Sr2CaZn2 (I4/mmm), (001) surface | DFT-r2SCAN | r2SCAN molecular adsorption energy of N2 -0.83 eV
(011)-oriented KHg2-type SrAl2 surface | DFT-r2SCAN | r2SCAN molecular adsorption energy of N2 -0.51 eV